DFT results

a MoSi2-type Zr2Pd(001) slab (I4/mmm) was studied in DFT-r2SCAN, where its work function φ equals 4.28 eV.
Within r²SCAN+rVV10 shifted to the HSE06 gap, triclinic C8H4FN3O3 (P-1) is found to have a direct absorption onset at α = 1 μm⁻¹ of 3.22 eV, a computed E_onset − E_g of 0.13 eV, a direct absorption onset at α = 10 μm⁻¹ of 3.31 eV, an absorption coefficient at 589 nm from direct transitions of 0.00 per μm and an ideal solar cell efficiency for a 0.5 μm thick absorber with direct absorption only of 2.6 %.